Sr2RuNbO6 (P4/mmm) / SCAN (remark: doubtful) / spin polarisation near the Fermi level -83.94 %
MnCoNi6 (R-3m) / DFT-PBEsol (remark: doubtful) / spin polarisation near the Fermi level -39.48 %